First-principles data

K4Te3 (space group R-3m, rhombohedral) was studied in a learned potential, harmonic, at constant volume, on a structure that the potential relaxed and DFT didn't, where its constant-volume heat capacity C_V at 298 K (MLIP, harmonic approximation) equals 171.5 J/(mol K).
CuAu-I-type Ga2AsSb was studied in PET-OMAD-S (machine-learned potential), where its lowest zone-center optical phonon frequency (negative if imaginary) equals 66.20 1/cm, its average linear CTE at 300 K equals 8.289 ppm/°C, its in-plane (⊥ c) coefficient of linear thermal expansion at 300 K equals 7.212 ppm/°C, its linear thermal expansivity along c at 300 K equals 10.44 ppm/°C, its average Grüneisen parameter at 300 K equals 0.869 and its C_p at 300 K equals 95.04 J/(mol K).
ternary skutterudite Co2Ge3Se3 (element: Ge) was studied in r²SCAN+rVV10, harmonic, where its r2SCAN first phonon gap ω_top/ω_bottom (no gap = 1) equals 1.03, its E_ZPE (r2SCAN) equals 37.6 meV/atom, its vibrational contribution to the entropy at 298 K using the r²SCAN functional equals 228.8 J/(mol K), its average vibrational frequency of Ge (r2SCAN) equals 178 1/cm, its average force constant of the Ge atoms from the r2SCAN meta-GGA equals 155 N/m and its RMS displacement of Ge along one axis at 0 K (r2SCAN) equals 0.0392 Å.
Measurements on BaF2 (Fm-3m) at ambient pressure find a Grüneisen parameter of 1.57 (high-temperature value, thermal expansion), a heat capacity of 71.1 J/(mol K) (300.7 K) and a standard entropy of 23.03 cal/(mol K) (298 K). Within PET-OMAD-S (machine-learned potential), frankdicksonite (BaF2) (pressurized to 8 GPa) is found to have a lowest zone-center optical phonon frequency (negative if imaginary) of 227.6 1/cm, an average linear CTE at 300 K of 9.035 ppm/°C, an average Grüneisen parameter at 300 K of 1.232, a C_p at 300 K of 68.64 J/(mol K) and a standard entropy at 298.15 K of 87.12 J/(mol K).
Within PET-MAD, harmonic (on a structure that the potential relaxed and DFT didn't), Li2YBiI6 (space group P2_1/m, monoclinic) is found to have an ω_upper/ω_lower of the lowest phonon gap (MLIP, 1 if none) of 1.09, a vibrational zero-point energy calculated with a machine learning force field of 19.6 meV/atom, a harmonic lattice entropy at 298 K from ML force field phonons of 493 J/(mol K) and a constant-volume heat capacity C_V at 298 K (MLIP, harmonic approximation) of 241 J/(mol K).
Within PBEsol, B2 ScRu is found to have an average linear CTE at 300 K of 8.962 ppm/°C, an average Grüneisen parameter at 300 K of 1.687, a C_p at 300 K of 48.56 J/(mol K) and a standard entropy at 298.15 K of 63.58 J/(mol K).
When CdSe (P63mc) is measured, the linear thermal expansion coefficient is 3.8 10⁻⁶/K (300 K), the linear thermal expansion coefficient is 4.4 10⁻⁶/K (wurtzite, in the basal plane, 300 K), the linear thermal expansion coefficient is 2.45 10⁻⁶/K (wurtzite, along c, 300 K) and the heat capacity is 48.8 J/(mol K) (wurtzite, 298 K). wurtzite CdSe was studied in PET-OMAD-S (machine-learned potential), where its lowest zone-center optical phonon frequency (negative if imaginary) equals 31.77 1/cm, its average linear CTE at 300 K equals 4.075 ppm/°C, its in-plane (⊥ c) coefficient of linear thermal expansion at 300 K equals 3.274 ppm/°C, its linear thermal expansivity along c at 300 K equals 5.679 ppm/°C, its average Grüneisen parameter at 300 K equals 0.440 and its C_p at 300 K equals 48.24 J/(mol K).
NaPtH3 (space group Pm-3m, cubic) was studied in PBEsol, harmonic, at constant volume, where its vibrational heat capacity at 298 K from PBEsol harmonic phonon calculations equals 70.0 J/(mol K).
NaPb2SbTe4 (space group C2/m, monoclinic) was studied in a learned potential, harmonic, on a structure that the potential relaxed and DFT didn't, where its ω_upper/ω_lower of the lowest phonon gap (MLIP, 1 if none) equals 1, its vibrational zero-point energy calculated with a machine learning force field equals 15.7 meV/atom and its harmonic lattice entropy at 298 K from ML force field phonons equals 402.4 J/(mol K).
Within PET-OMAD-S (machine-learned potential), YAuPb (space group F-43m, cubic) is found to have a lowest zone-center optical phonon frequency (negative if imaginary) of 112.0 1/cm, an average linear CTE at 300 K of 13.54 ppm/°C, an average Grüneisen parameter at 300 K of 1.915, a C_p at 300 K of 74.79 J/(mol K) and a standard entropy at 298.15 K of 134.28 J/(mol K).
MgZnSe2 (space group Cm, monoclinic) was studied in PET-OMAD-S (machine-learned potential), where its average linear CTE at 300 K equals 4.913 ppm/°C, its average Grüneisen parameter at 300 K equals 0.490, its C_p at 300 K equals 93.64 J/(mol K) and its standard entropy at 298.15 K equals 143.00 J/(mol K).
Within PET-OMat, anharmonic (SCPH), at 300 K (on a structure that the potential relaxed and DFT didn't), Cs2ThI6 (space group Fm-3m, cubic) (temperature: 300) is found to have a SCPH atomic volume at 300 K using a machine learning interatomic potential of 56.60 Å³/atom and a vibrational entropy at 300 K from SCPH with a machine-learning potential of 582.3 J/(mol K).